Computed values

orthorhombic MgZnS2 (Pmc2_1)
functional: r2SCAN
remark: signs depend on the cell's orientation
second harmonic generation (SHG) coefficient d33: 3.56 pm/V
second harmonic generation (SHG) coefficient d32: -1.89 pm/V
second harmonic generation (SHG) coefficient d31: -1.64 pm/V

rhombohedral AgBiSe2 (R-3m)
functional: r²SCAN+rVV10
formation energy relative to the convex hull: 150 meV per atom
crystal binding energy relative to isolated atoms: 2.96 eV atom⁻¹
density: 6.25 g/cm3
ΔH_f (incl. SOC): -0.103 eV atom⁻¹
observed: AgBiSe2 (P-3m1): formation enthalpy = -94.1 kJ/mol (298 K, EMF); AgBiSe2 (room-temperature phase, hexagonal, P-3m1): density = 7.94 g/cm³ (298 K, X-ray)

orthorhombic SrCu2Zn3 (Cmcm)
functional: r2SCAN
intraband plasma frequency: 4.52 eV
root-mean-square Fermi velocity: 6.03 ×10⁵ m/s
bulk resistivity × electron mean free path: 15.6 ×10⁻¹⁶ Ω m²
lowest free-carrier plasma energy: 4.20 eV
largest principal plasma frequency: 4.93 eV
ρλ product along the best axis: 13.1 ×10⁻¹⁶ Ω m²

monoclinic Ti2CoRhSb2 (Pm)
functional: r2SCAN
formation energy relative to the convex hull: 13 meV per atom
crystal binding energy relative to isolated atoms: 4.89 eV atom⁻¹
density: 7.76 g/cm3
ΔH_f (incl. SOC): -0.783 eV atom⁻¹